Ag2MgGeTe4 (I-42m, tetragonal) by r2SCAN+rVV10 and r2SCAN → largest longitudinal e 0.08 C/m², largest longitudinal d 2.3 pC/N, largest shear d 4.3 pC/N, size of hydrostatic d 0.0 pC/N, largest longitudinal g 21.0 mV m/N, largest thickness coupling k2 0.1 %
hexagonal CrSi2 by r²SCAN → largest longitudinal e 0.00 C/m², largest longitudinal d 0.0 pC/N, largest shear d 1.6 pC/N, size of hydrostatic d 0.0 pC/N, largest longitudinal g 0.0 mV m/N, largest thickness coupling k2 0.0 %
MgScAlO4 (R3m, rhombohedral) by r²SCAN → largest longitudinal e 0.79 C/m², largest longitudinal d 4.4 pC/N, largest shear d 6.6 pC/N, size of hydrostatic d 0.6 pC/N, largest longitudinal g 42.6 mV m/N, largest thickness coupling k2 2.2 %
CoAsO4 (I41md, tetragonal) by r2SCAN+U → largest longitudinal e 0.29 C/m², largest longitudinal d 0.8 pC/N, largest shear d 2.2 pC/N, size of hydrostatic d 0.1 pC/N, largest longitudinal g 7.1 mV m/N, largest thickness coupling k2 0.2 %
alpha-BaAlF5 by r²SCAN → largest longitudinal e 0.10 C/m², largest longitudinal d 1.4 pC/N, largest shear d 4.8 pC/N, size of hydrostatic d 0.0 pC/N, largest longitudinal g 18.3 mV m/N, largest thickness coupling k2 0.1 %
CsNdP4O12 (P21, monoclinic) by r²SCAN → largest longitudinal e 0.10 C/m², largest longitudinal d 1.6 pC/N, largest shear d 4.0 pC/N, size of hydrostatic d 0.4 pC/N, largest longitudinal g 29.3 mV m/N, largest thickness coupling k2 0.2 %
Bi12SiO20 (I23) by r²SCAN → largest longitudinal e 0.81 C/m², largest longitudinal d 13.5 pC/N, largest shear d 23.5 pC/N, size of hydrostatic d 0.0 pC/N, largest longitudinal g 28.7 mV m/N, largest thickness coupling k2 1.5 %
LuTa7O19 (P-6c2) by r²SCAN → largest longitudinal e 0.06 C/m², largest longitudinal d 1.1 pC/N, largest shear d 2.3 pC/N, size of hydrostatic d 0.0 pC/N, largest longitudinal g 4.3 mV m/N, largest thickness coupling k2 0.0 %